Calculated properties

TPSS predicts that HfMoS6Sn (P3m1, #156) (remark: doubtful: it includes the strain energy of another functional's geometry) has a formation energy of -0.80 eV/atom. LDA predicts that K2PbSb2Sn (P3m1, #156) has a calculated band gap of 0.19 eV. r2SCAN with HSE06 band edges predicts that Tb on InP(001) (remark: this method failed a lab check: a barrier's change between two contacts on one III–V crystal; this method failed a lab check: a barrier's change between two nitrides or other such compounds on Si or Ge; 4f levels left out) has an electron barrier of -0.03 eV and a hole barrier of 1.36 eV. r2SCAN shifted to the HSE06 gap gives RaSr2MgSi2O8 (P-3m1) a refractive index at 589 nm (across c) of 1.76 and a refractive index at 589 nm (along c) of 1.79. r2SCAN predicts that Ge2PdY6 (P-62m, #189) has a field gradient Vzz (Pd) of 11.2 ×10²¹ V/m², a field gradient's asymmetry (Pd) of 0.00, a quadrupole coupling size (Pd) of 178 MHz, a highest NQR line (Pd) of 53.5 MHz, a field gradient Vzz (Ge) of 2.48 ×10²¹ V/m² and a field gradient's asymmetry (Ge) of 0.00. optB88-vdW gives stannite Cu2GeSe4Zn a formation energy of -0.35 eV/atom. r2SCAN gives Ca3Cu4Ge4 (Immm, #71) an interband ε2 (3 eV) of 14 and an interband ε2 (5 eV) of 6.5. r2SCAN+rVV10 gives CrO6Pd2 (P-1, #2) a mean electron effective mass of 4.30 m_e. r2SCAN gives Ca2NiSi3 (Pmmn, #59) a bulk modulus of 77 GPa. HSE06 predicts that Ba3ScTi2O8 (P-3m1) has a calculated gap of one spin of 5.75 eV. optB88-vdW predicts that Sr2PtZn3Ga4 (P-4m2) has a density of states within about 0.4 eV of the Fermi level of 0.444 states/eV per atom. r2SCAN gives BaPr2In2O7 (P42/mnm) an electrons per atom (filled shells, Ba 5p) of 5.9, a band centre from the valence band top (filled shells, Ba 5p) of -10.99 eV, an electrons per atom (filled shells, Pr 5d) of 1.2, a band centre from the valence band top (filled shells, Pr 5d) of -2.17 eV, an electrons per atom (filled shells, In 5s) of 0.5 and a band centre from the valence band top (filled shells, In 5s) of -4.94 eV. r2SCAN predicts that BaGaGe2Mg (I-4m2, #119) has a quadrupole coupling size (Mg) of 2.33 MHz, a highest NQR line (Mg) of 0.700 MHz, a field gradient Vzz (Ga) of 1.13 ×10²¹ V/m², a field gradient's asymmetry (Ga) of 0.00, a quadrupole coupling size (Ga) of 4.69 MHz and a highest NQR line (Ga) of 2.34 MHz. r2SCAN predicts that Mg17Zn11Si (Cm) has a mean Bader basin volume (Mg) of 7.8 Å³, a mean Bader basin volume (Zn) of 32.7 Å³ and a mean Bader basin volume (Si) of 34.3 Å³. r2SCAN+rVV10 gives C16H12F4N2 (P2_1/c, #14) a hole mass (at 6° from c) of 1.0 m_e and a hole mass (at 6° from the normal to the bc plane) of 13 m_e. r2SCAN, without spin-orbit coupling, over all directions predicts that Ba12Zn11PdZr2S28 (Fmm2) has a mean electron effective mass of 3.39 m_e. HSE06 predicts that a fluorine–hydrogen defect pair (F_O–H_i) in rhombohedral AlLaO3 (R-3c, #167) has a binding energy (positive if they attract) (between neutral defects) of 2.94 eV. MACE-MPA-0 (machine-learned potential) gives ordered GaAs0.5Sb0.5 (R-3m, #166) a formation energy of -0.02 eV/atom. r2SCAN predicts that NbPd2V (P4/mmm, #123) has a log moment slope with log volume of 3.04 and a hydrostatic bulk modulus of 176 GPa. HSE06 gives AgAuTe2S2 (P2/c) a calculated band gap of 0.12 eV. r2SCAN predicts that ordered Hf0.2Ti0.8Rh (P4/mmm, #123) has a unscreened plasma energy of free electrons of 4.33 eV, a least unscreened plasma energy over polarisations of 2.80 eV, a lowest plasmon of 11.29 eV, a sunlight absorbed by an opaque piece of 43 %, a daylight through a 10 nm film of 30 % and a width of hyperbolic range of 0.00 eV. HSE06 with spin–orbit coupling gives conduction electrons in antifluorite CMg2 a Seebeck coefficient at 300 K (doping 1e+18 per cm³) of -422 μV/K, a Seebeck coefficient at 300 K (doping 1e+19 per cm³) of -230 μV/K and a Seebeck coefficient at 300 K (doping 1e+20 per cm³) of -78 μV/K. r2SCAN predicts that PTiV (Pnma, #62) has a mean Bader basin volume (Ti) of 10.3 Å³, a mean Bader basin volume (V) of 11.3 Å³ and a mean Bader basin volume (P) of 18.8 Å³. r2SCAN gives NaCr2RhO8 (C2/m) an electrons per atom (filled shells, Cr 3d) of 3.9, a band centre from the valence band top (filled shells, Cr 3d) of -4.87 eV, an electrons per atom (filled shells, Rh 4d) of 7.0, a band centre from the valence band top (filled shells, Rh 4d) of -2.73 eV, an electrons per atom (filled shells, O 2p) of 4.7 and a band centre from the valence band top (filled shells, O 2p) of -3.72 eV.